Calculated properties

r2SCAN+rVV10 gives Fe₂Sr₈P₂S₇ (C2/m, No. 12) a magnetic moment per formula unit of 0.00 μB.
DFT (PBE) predicts that the strontium silver silicide SrAgSi (P6̄m2, No. 187) has a total magnetization of 0.00 μB per formula unit.
r2SCAN+rVV10 gives GeSb4Se4 (P-3m1) a total magnetization of 0.00 μB per formula unit.
r2SCAN meta-GGA predicts that Mn2Ga2C (P63/mmc) (remark: the magnetic order is undecided) has a total magnetization of 4.57 μB per formula unit.
r2SCAN meta-GGA predicts that Ga₃ZrSiTe (P4/nmm, No. 129) has a magnetic moment per formula unit of 0.00 μB.
r2SCAN meta-GGA gives MgZn2-type BaNa₂ a net moment per formula unit of 0.00 μB.
r2SCAN meta-GGA gives Ni₅SbAs (P4/mmm, No. 123) (remark: the magnetic order is undecided) a magnetic moment of 0.46 μB per formula unit.
r2SCAN meta-GGA predicts that the magnesium manganese sulfide MgMnS₂ (C2/c, No. 15) has a total magnetic moment per formula unit of 0.00 μB.
r2SCAN meta-GGA predicts that RbLiNb2O4 (P-3m1) has a net magnetic moment of 0.00 μB per formula unit.
DFT (PBEsol) predicts that Sc3FeC4 (Immm) has a net moment per formula unit of 0.52 μB.
DFT (PBE) gives PtNi₅ intermetallic (Cmmm, No. 65) a total spin moment of 3.58 μB per formula unit.
r2SCAN meta-GGA gives LiZn₇ intermetallic (Fm3̄m, No. 225) a magnetic moment of 0.00 μB per formula unit.
DFT-LDA predicts that V2OF4 (C2/c) (remark: other calculations of this phase find no net moment) has a total spin moment of 4.00 μB/formula unit.
DFT (PBEsol) predicts that Ga₂MnSbO₈ (Cmmm, No. 65) has a total spin moment of 2.02 μB per formula unit.
r2SCAN meta-GGA predicts that Al₂CaSiO₆ (C2, No. 5) has a net moment of 0.00 μB/formula unit.
r2SCAN+U predicts that the titanium niobium fluoride TiNbF₆ (I4/mmm, No. 139) has a total spin moment of 3.00 μB per formula unit.